Simulation summary

CaMg2As2O8 (space group R-3) by DFT-r2SCAN → ΔEf -2.29 eV per atom
tetragonal Bi1 Sc1 Ta1 (space group I4/mmm) by DFT-PBEsol → ΔEf -0.30 eV per atom
rhombohedral C1 Si1 W1 Zr1 (space group R3m) by MACE-MPA-0 (machine-learned potential) → ΔEf -0.33 eV per atom
hexagonal Ba1 Ge2 Pt3 (space group P6/mmm) by PET-OMat-S (machine-learned potential) (remark: doubtful: it relaxed to a cell whose proportions differ from the given one's by over 8%) → ΔEf -0.65 eV per atom
Pb3O2 (space group P4/nmm) by r2SCAN+rVV10 → ΔEf -1.00 eV per atom
trigonal Bi1 Sb5 Te9 (space group P3m1) by DFT (LDA) (remark: doubtful: it includes the strain energy of another functional's geometry) → ΔEf -0.12 eV per atom
monoclinic Ca2 Mo1 O6 W1 (space group P21/c) by r2SCAN+U → ΔEf -2.69 eV per atom
Ta10PdAu9N8 (space group Pmm2) by DFT-r2SCAN → ΔEf -0.77 eV per atom
Mg2InAsN4 (space group Pmn21) by vdW-DF-cx → ΔEf -0.58 eV per atom
tetragonal Bi1 Ni2 Sc5 (space group I4/mcm) by DFT-r2SCAN → ΔEf -0.48 eV per atom
monoclinic Cu2 Hg1 In2 S5 (space group Cm) by DFT-r2SCAN → ΔEf -0.55 eV per atom
tetragonal ordered K1.5Na0.5Se (space group P-4m2) by SevenNet-0 (machine-learned potential) → ΔEf -1.09 eV per atom